* ordered Bi2Se0.5S2.5 [C2/m, monoclinic]: HSE06 with spin–orbit coupling equilibrium electron-hole pair density of the undoped crystal at 300 K 4.6e+15 cm⁻³, equilibrium electron-hole pair density of the undoped crystal at 600 K 1.2e+18 cm⁻³, equilibrium electron-hole pair density of the undoped crystal at 900 K 1.1e+19 cm⁻³
* TlBiTe2 [R-3m]: r2SCAN with spin–orbit coupling (remark: The undoped crystal's own electrons and holes change the coefficient by 10 μV/K or more up to 10¹⁹ per cm³ at 300 K, up to 10¹⁹ at 600 K and up to 10²⁰ at 900 K, and the second set's often at heavier doping and lower temperature too. Those values, of which some even have their sign reversed, hang on the gap, and on giving electrons and holes the same relaxation time. r2SCAN usually makes a gap too narrow. HSE06 gives these bands a gap of 0.05 eV) equilibrium electron-hole pair density of the undoped crystal at 300 K 1.5e+18 cm⁻³, equilibrium electron-hole pair density of the undoped crystal at 600 K 1e+19 cm⁻³, equilibrium electron-hole pair density of the undoped crystal at 900 K 3.2e+19 cm⁻³
* BaMgSi [P4/nmm, tetragonal]: r2SCAN with spin–orbit coupling (remark: The undoped crystal's own electrons and holes change the coefficient by 10 μV/K or more up to 10²⁰ per cm³ at 300 K, up to 10²⁰ at 600 K and up to 10²¹ at 900 K, and the second set's often at heavier doping and lower temperature too. Those values hang on the overlap, and on giving electrons and holes the same relaxation time. r2SCAN can close a real gap. HSE06 gives these bands no gap) equilibrium electron-hole pair density of the undoped crystal at 300 K 1.9e+20 cm⁻³, equilibrium electron-hole pair density of the undoped crystal at 600 K 2.1e+20 cm⁻³, equilibrium electron-hole pair density of the undoped crystal at 900 K 2.4e+20 cm⁻³
* orthorhombic CuS: HSE06 with spin–orbit coupling equilibrium electron-hole pair density of the undoped crystal at 300 K 6.9e+21 cm⁻³, equilibrium electron-hole pair density of the undoped crystal at 600 K 6.9e+21 cm⁻³, equilibrium electron-hole pair density of the undoped crystal at 900 K 6.9e+21 cm⁻³
* stannite CuZn2InS4 [I-42m, tetragonal]: r2SCAN with spin–orbit coupling (remark: The undoped crystal's own electrons and holes change the coefficient by 10 μV/K or more up to 10¹⁸ per cm³ at 900 K, and the second set's often at heavier doping and lower temperature too. Those values hang on the gap, and on giving electrons and holes the same relaxation time. r2SCAN usually makes a gap too narrow. HSE06 gives these bands a gap of 2.04 eV) equilibrium electron-hole pair density of the undoped crystal at 900 K 4.4e+16 cm⁻³
* SrCaGe [Pnma]: HSE06 with spin–orbit coupling equilibrium electron-hole pair density of the undoped crystal at 600 K 1.1e+16 cm⁻³, equilibrium electron-hole pair density of the undoped crystal at 900 K 4.2e+17 cm⁻³
* ThSe2 [Pnma, orthorhombic]: r2SCAN with spin–orbit coupling (remark: The undoped crystal's own electrons and holes change the coefficient by 10 μV/K or more up to 10¹⁸ per cm³ at 900 K, and the second set's often at heavier doping and lower temperature too. Those values hang on the gap, and on giving electrons and holes the same relaxation time. r2SCAN usually makes a gap too narrow. HSE06 gives these bands a gap of 1.03 eV) equilibrium electron-hole pair density of the undoped crystal at 600 K 2.1e+16 cm⁻³, equilibrium electron-hole pair density of the undoped crystal at 900 K 5.8e+17 cm⁻³
* ordered In0.25Al0.75Sb [P-43m, cubic]: HSE06 with spin–orbit coupling equilibrium electron-hole pair density of the undoped crystal at 600 K 1.1e+14 cm⁻³, equilibrium electron-hole pair density of the undoped crystal at 900 K 1.6e+16 cm⁻³